Computed values

Calculations on C18H10N4 (C2/c) with r2SCAN+rVV10 yield an energy of formation of 0.2 eV/atom. Calculations on tetragonal MgAu2F8 (#97) with HSE06 hybrid DFT yield an energy of formation of -1.7 eV/atom. In the lab, GeO2 (phase not stated) shows a formation enthalpy of -128.6 kcal/mol (298 K). With MACE-MPA-0 (machine-learned potential), we obtain for monoclinic GeO2 (#12) an energy of formation of -1.8 eV/atom. With r2SCAN meta-GGA, we obtain for orthorhombic PbCdSn2Te4 (#74) (remark: doubtful: it includes the strain energy of another functional's geometry) an energy of formation of -0.3 eV/atom. With r2SCAN+rVV10, we obtain for orthorhombic Ca3Ni2O5 (#71) an energy of formation of -2.4 eV/atom. With HSE06 hybrid DFT, we obtain for orthorhombic AgZn3GaS5 (#20) an energy of formation of -0.8 eV/atom. With SCAN, we obtain for BeZnSe2 (I-42d) (remark: doubtful: it includes the strain energy of another functional's geometry) an energy of formation of -0.9 eV/atom. With r2SCAN meta-GGA, we obtain for Hf3TiO8 (P-1) an energy of formation of -3.7 eV/atom. Calculations on tetragonal Pd9SnGe2 (#123) with r2SCAN meta-GGA yield an energy of formation of -0.4 eV/atom. Calculations on orthorhombic Mn5Fe5Si2C2 (#63) with r2SCAN meta-GGA yield an energy of formation of -0.1 eV/atom. Calculations on InBi (F-43m) with r2SCAN+rVV10 yield an energy of formation of 0.0 eV/atom. With r2SCAN+rVV10, we obtain for monoclinic KRbLaYTe4 (#10) an energy of formation of -1.7 eV/atom.